Calculated properties

BaLaAuSe₃ (space group Cmcm, No. 63) was studied in hybrid DFT (HSE06), where its theoretical direct gap E_g^dir equals 2.25 eV, its theoretical band gap in the presence of spin-orbit coupling equals 2.04 eV and its theoretical minimum direct band gap with spin-orbit coupling equals 2.16 eV.
Within hybrid DFT (HSE06), Tb₃YN₄ (space group Cmmm, No. 65) (remark: 4f levels left out) is found to have a theoretical direct gap E_g^dir of 0.86 eV.
In₄Se₃S (space group Pmn2₁, No. 31) was studied in hybrid DFT (HSE06), where its theoretical direct gap E_g^dir equals 1.48 eV and its theoretical band gap in the presence of spin-orbit coupling equals 1.37 eV.
Within hybrid DFT (HSE06), BiIn₂Te₄ (space group I4/m, No. 87) is found to have a theoretical direct gap E_g^dir of 1.27 eV.
Within hybrid DFT (HSE06), Pm2Br5 (space group P21/m) (remark: 4f levels left out) is found to have a theoretical direct gap E_g^dir of 1.09 eV.
Na₂ReF₇ (space group C2/c, No. 15) was studied in DFT (r2SCAN), where its theoretical direct gap E_g^dir equals 2.28 eV and its theoretical band gap in the presence of spin-orbit coupling equals 2.04 eV.
magnesium zirconate (space group R3c, No. 161) was studied in hybrid DFT (HSE06), where its theoretical direct gap E_g^dir equals 6.53 eV, its crystallographic density D_x equals 4.75 g/cm3 and its formation energy ΔE_cp relative to the most competing phases equals 42 meV per atom.
C₁₈H₁₅NO₂ (space group P-1, No. 2) was studied in hybrid DFT (HSE06), where its theoretical direct gap E_g^dir equals 3.93 eV and its theoretical band gap in the presence of spin-orbit coupling equals 3.89 eV.
Within hybrid DFT (HSE06), zinc tetrafluoroborate (space group C2/m, No. 12) is found to have a theoretical direct gap E_g^dir of 9.02 eV and a theoretical band gap in the presence of spin-orbit coupling of 9.02 eV.
TlAsSe₂ (space group P2₁/c, No. 14) was studied in r2SCAN+D4, where its theoretical direct gap E_g^dir equals 1.28 eV.
Within hybrid DFT (HSE06), C₁₃H₁₈N₂O₄ (space group Cc, No. 9) is found to have a theoretical direct gap E_g^dir of 4.11 eV and a theoretical band gap in the presence of spin-orbit coupling of 4.09 eV.
Within hybrid DFT (HSE06), Ra3CaU2O9 (space group P-3m1) is found to have a theoretical direct gap E_g^dir of 3.90 eV.
KLiAgPS₄ (space group I-4, No. 82) was studied in hybrid DFT (HSE06), where its theoretical direct gap E_g^dir equals 2.98 eV and its theoretical band gap in the presence of spin-orbit coupling equals 2.97 eV.
H₂BOF₃ (space group P2₁/c, No. 14) was studied in hybrid DFT (HSE06), where its theoretical direct gap E_g^dir equals 10.39 eV and its theoretical band gap in the presence of spin-orbit coupling equals 10.39 eV.
LiAg₂Cl₄ (space group Imma, No. 74) was studied in hybrid DFT (HSE06), where its theoretical direct gap E_g^dir equals 0.88 eV.
Within DFT (r2SCAN), Cu₃Sn₂Si₃P₆ (space group I-43m, No. 217) is found to have a theoretical direct gap E_g^dir of 0.37 eV.